Q: What does r2SCAN give for Cu₃P₁₁ (Cm, No. 8)?
A: The refractive index with the optical electric field at polar angle 66° from the z-axis and azimuthal angle 180° from the x-axis is 3.482, the refractive index for light polarized along the b axis is 3.548 and the refractive index with the optical electric field at polar angle 24° from the z-axis and azimuthal angle 0° from the x-axis is 3.569.

Task: estimate the r²SCAN and r²SCAN+rVV10 result for SrP (P6̄2m, No. 189).
Answer: refractive index for light polarized perpendicular to the c axis 2.410 and index of refraction for c-polarized light 2.896

Q: What does r2SCAN give for FeSi₄P₄ (P1, No. 1)?
A: The refractive index with the optical electric field at polar angle 44° from the z-axis and azimuthal angle −12° from the x-axis is 3.749, the refractive index with the optical electric field at polar angle 89° from the z-axis and azimuthal angle −102° from the x-axis is 3.799 and the refractive index with the optical electric field at polar angle 46° from the z-axis and azimuthal angle 167° from the x-axis is 3.933.

Q: What does r2SCAN give for GaBaF₅ (P2₁2₁2₁, No. 19)?
A: The refractive index for light polarized along the a axis is 1.517, the refractive index for light polarized along the b axis is 1.528 and the index of refraction for c-polarized light is 1.537.

Q: What does r2SCAN give for C₁₂H₂₄Br₂CaN₆O₇ (C2, No. 5)?
A: The refractive index with the optical electric field at polar angle 32° from the z-axis and azimuthal angle 0° from the x-axis is 1.542, the refractive index for light polarized along the b axis is 1.629 and the refractive index with the optical electric field at polar angle 58° from the z-axis and azimuthal angle 180° from the x-axis is 1.655.

Q: What does r2SCAN give for ZnSr₂P₂ (Cmc2₁, No. 36)?
A: The refractive index for light polarized along the a axis is 2.900, the refractive index for light polarized along the b axis is 2.823 and the index of refraction for c-polarized light is 2.898.

Task: estimate the r2SCAN result for Al₂Sr₂GeO₇ (P2₁, No. 4).
Answer: refractive index with the optical electric field at polar angle 1° from the z-axis and azimuthal angle 0° from the x-axis 1.699, refractive index for light polarized along the b axis 1.700 and refractive index with the optical electric field at polar angle 89° from the z-axis and azimuthal angle 180° from the x-axis 1.702

Task: estimate the r2SCAN result for VTaAg₆S₈ (P4̄m2, No. 115).
Answer: refractive index for light polarized perpendicular to the c axis 2.233 and index of refraction for c-polarized light 2.232

Task: estimate the r2SCAN result for ScLaSrO₄ (Cmc2₁, No. 36).
Answer: refractive index for light polarized along the a axis 2.028, refractive index for light polarized along the b axis 2.066 and index of refraction for c-polarized light 2.064

Q: What does r²SCAN and r²SCAN+rVV10 give for SnP₂Se₃S₃ (R3, No. 146)?
A: The refractive index for light polarized perpendicular to the c axis is 2.915 and the index of refraction for c-polarized light is 2.286.

Q: What does r2SCAN give for B₂SeS₂ (I4₁md, No. 109)?
A: The refractive index for light polarized perpendicular to the c axis is 2.514 and the index of refraction for c-polarized light is 2.422.

Task: estimate the r2SCAN result for TaLaN₃ (Cm, No. 8).
Answer: refractive index with the optical electric field at polar angle 13° from the z-axis and azimuthal angle 180° from the x-axis 2.912, refractive index with the optical electric field at polar angle 77° from the z-axis and azimuthal angle 0° from the x-axis 3.012 and refractive index for light polarized along the b axis 3.037

Q: What does r2SCAN give for Sm₄Na₅Si₄O₁₆F (I4̄, No. 82)?
A: The refractive index for light polarized perpendicular to the c axis is 1.727 and the index of refraction for c-polarized light is 1.739.

Q: What does r2SCAN give for CaAs₂S₄ (P1, No. 1)?
A: The refractive index with the optical electric field at polar angle 81° from the z-axis and azimuthal angle 82° from the x-axis is 2.329, the refractive index with the optical electric field at polar angle 19° from the z-axis and azimuthal angle −160° from the x-axis is 2.730 and the refractive index with the optical electric field at polar angle 73° from the z-axis and azimuthal angle −11° from the x-axis is 2.980.

Task: estimate the r2SCAN result for Y₁₃Lu₃O₂₄ (C2, No. 5).
Answer: refractive index with the optical electric field at polar angle 24° from the z-axis and azimuthal angle 180° from the x-axis 1.941, refractive index with the optical electric field at polar angle 66° from the z-axis and azimuthal angle 0° from the x-axis 1.942 and refractive index for light polarized along the b axis 1.943

Q: What does r2SCAN give for Cr₂ZnO₇ (P2₁, No. 4)?
A: The refractive index for light polarized along the b axis is 1.730, the refractive index with the optical electric field at polar angle 49° from the z-axis and azimuthal angle 180° from the x-axis is 1.808 and the refractive index with the optical electric field at polar angle 41° from the z-axis and azimuthal angle 0° from the x-axis is 1.931.